Within r²SCAN+rVV10, Ta<sub>2</sub>B(211) grown on TiB(101) is found to have a work of separation of 4.30 J/m², a shortest distance across of 1.76 Å and a contact potential of 0.55 eV.
HfS<sub>2</sub>(0001) grown on InAs(100) was studied in r²SCAN+rVV10, where its work of separation equals 0.298 J/m², its shortest distance across equals 2.87 Å and its interface dipole equals 0.507 eV.
Within r²SCAN+rVV10, a film of Cu(111) on V-terminated SrVO<sub>3</sub>(001) is found to have a work of separation of 1.31 J/m², a work of adhesion (at most twice the metal's surface energy) of 1.31 J/m², a contact angle of 107 degrees and a spacing of 2.16 Å.
Mo<sub>2</sub>B(101) grown on MoP<sub>2</sub>(021) was studied in r²SCAN+rVV10, where its work of separation equals 3.88 J/m², its shortest distance across equals 2.11 Å and its contact potential equals -0.59 eV.
Cu<sub>2</sub>ZnSiS<sub>4</sub>(010) grown on cubic ZrO<sub>2</sub>(111) was studied in r²SCAN+rVV10, where its work of separation equals 0.72 J/m², its shortest distance across equals 2.06 Å and its interface dipole equals 0.28 eV.
Within r²SCAN+rVV10, a film of Ir(001) on Y<sub>2</sub>O<sub>3</sub>(110) (remark: this method failed a lab check: a work of adhesion's change between two substrates) is found to have a work of separation of 2.06 J/m², a work of adhesion (at most twice the metal's surface energy) of 2.06 J/m² and a contact angle of 115 degrees.
RbLuSe<sub>2</sub>(10-14) grown on SrAs(10-10) was studied in r²SCAN+rVV10, where its work of separation equals 0.69 J/m², its shortest distance across equals 2.82 Å and its interface dipole equals 0.04 eV.
Within r²SCAN+rVV10, Ga(001) grown on CaSO<sub>4</sub>(001) (remark: this method failed a lab check: work of separation) is found to have a work of separation of 0.27 J/m².
CuAl<sub>2</sub>(110) grown on Pm(0001) was studied in r²SCAN+rVV10, where its work of separation equals 2.63 J/m², its shortest distance across equals 2.94 Å and its contact potential equals 1.15 eV.
PdCu<sub>3</sub>(100) grown on triclinic HfZrO<sub>4</sub>(001) [baddeleyite (001)] was studied in r²SCAN+rVV10 (remark: this method failed a lab check: work of separation), where its work of separation equals 1.44 J/m².
Within r²SCAN+rVV10, Pmn21 WTe2(001) on F-43m GaP(110) (remark: this method failed a lab check: work of separation) is found to have a work of separation of 0.26 J/m².
RbF(100) grown on Cu<sub>2</sub>CdSnS<sub>4</sub>(001) was studied in r²SCAN+rVV10, where its work of separation equals 0.395 J/m², its shortest distance across equals 2.17 Å and its interface dipole equals -1.50 eV.
a film of CuZn(110) on YF<sub>3</sub>(010) was studied in r²SCAN+rVV10 (remark: this method failed a lab check: a work of adhesion's change between two substrates), where its work of separation equals 0.34 J/m², its work of adhesion (at most twice the metal's surface energy) equals 0.34 J/m² and its contact angle equals 142 degrees.
Ag(111) on LaAlO3(11−20) (rhombohedral perovskite structure) was studied in r²SCAN+rVV10 (remark: this method failed a lab check: a work of adhesion's change between two substrates), where its work of separation equals 0.770 J/m², its work of adhesion (at most twice the metal's surface energy) equals 0.769 J/m² and its contact angle equals 112 degrees.
C2/m GaTe(20-1) on R-3m SrZrN2(10-14) was studied in r²SCAN+rVV10, where its work of separation equals 0.392 J/m², its shortest distance across equals 3.20 Å and its interface dipole equals 0.595 eV.
Fd-3m NdMg2(111) on Pnma PtSi(100) was studied in r²SCAN+rVV10, where its work of separation equals 3.27 J/m², its shortest distance across equals 2.64 Å and its contact potential equals -1.83 eV.